Simulation summary

r²SCAN with HSE06 band edges predicts that copper on the terbium site in Tb3CuSiSe7 [#173] has a number of unpaired electrons outside 4f shells in charge state 0 of 0.00, a number of unpaired electrons outside 4f shells in charge state -1 of 1 and a number of unpaired electrons outside 4f shells in charge state -2 of 0.00.

r²SCAN with HSE06 band edges gives neodymium on the calcium site (Nd_Ca) in γ-Ca₂SiO₄ [Pnma] (4c site (0.22, 0.25, 0.49)) (remark: further charges may be stable) a number of unpaired electrons outside 4f shells in charge state +1 of 0.00 and a number of unpaired electrons outside 4f shells in charge state 0 of 1.